First-principles data

MgMn₄Cr₂O₁₂ in C2 / r²SCAN+U+rVV10 / hole mass within layers: 4.5 m_e / hole density of states mass: 10 m_e / effective density of valence states at 300 K: 8.1e+20 per cm³ / distance to the next valence band of its spin: 0.07 eV / distance to the valence top of the other spin: 1.13 eV
UH2Br2 in C2/m / r²SCAN+rVV10 / hole mass within layers: 1.9 m_e / hole density of states mass: 3.7 m_e / effective density of valence states at 300 K: 1.8e+20 per cm³ / distance to the next valence band of its spin: 0.03 eV / distance to the valence top of the other spin: 1.45 eV
CuVP₂S₆ in P1 / r²SCAN+rVV10 / hole mass within layers: 2.6 m_e / hole density of states mass: 2.7 m_e / effective density of valence states at 300 K: 1.1e+20 per cm³ / distance to the next valence band of its spin: 0.18 eV / distance to the valence top of the other spin: 0.46 eV